Calculated properties

At the DFT (r2SCAN) level, Ba3ScIr2O9 (P-3m1) shows a plasma frequency of 1.24 eV, a rms Fermi velocity of 1.94 ×10⁵ m/s, a resistivity times mean free path of 67.8 ×10⁻¹⁶ Ω m², a lowest plasma frequency of 1.06 eV, a highest plasma frequency of 1.32 eV and a resistivity times mean free path along best axis of 63.7 ×10⁻¹⁶ Ω m².
According to r2SCAN+rVV10 with HSE06 band edges, zinc-blende AlSb(110)/rhombohedral GeTe(11-20) has a conduction offset (film less substrate) of 0.55 eV.
According to HSE06+D3, In2GaSiSe3 (P-3m1) has a computed band gap of 1.20 eV.
According to DFT-PBEsol, LaBiSc2O6 (Pmn2_1) has a computed band gap of 3.17 eV.
According to DFT (r2SCAN), Zr2CAs (R3m) has a formation energy of -1.12 eV per atom.
At the DFT (r2SCAN) level, LaAl2 (P6_3/mmc) shows a computed band gap of 0.00 eV. Measurements on LaAl2 (Fd-3m) find a band gap of 0 eV (a metal, no gap).
At the DFT (r2SCAN) level, WMnPt6 (P4/mmm) shows a resistivity times mean free path along worst axis of 34.5 ×10⁻¹⁶ Ω m².
At the DFT (r2SCAN) level, Mg3NiPd2 (P4/mmm) shows a unscreened plasma energy of free electrons of 6.44 eV, a least unscreened plasma energy over polarisations of 5.98 eV, a lowest plasmon of 12.49 eV, a plasmonic quality −ε1/ε2 at 633 nm of 0.89, a sunlight absorbed by an opaque piece of 30 % and a daylight through a 10 nm film of 38 %.
According to MACE-MPA-0 (machine-learned potential), RuCo2Ag (P3m1) (remark: without LO-TO splitting) has a highest zone-center phonon frequency of 217 cm⁻¹.
According to r2SCAN+rVV10 with HSE06 band edges, a S monovacancy in AuPS4 (P-1) (site 2i at 0.19 0.77 0.48) (remark: From another starting structure this defect rearranged the whole cell, so a lower form exists, its energies are upper limits, and its levels may be wrong) has a unpaired electrons (charge 0) of 0.00 and a unpaired electrons (charge -1) of 1.
According to DFT (r2SCAN), Ti3Ru2Ag (P4/mmm) has a permittivity at 633 nm (ε1) of 9.6 and a permittivity at 633 nm (ε2) of 28.
At the r2SCAN+rVV10 level, In7VSe20 (P1) (no spin) shows a formation energy of -0.41 eV per atom.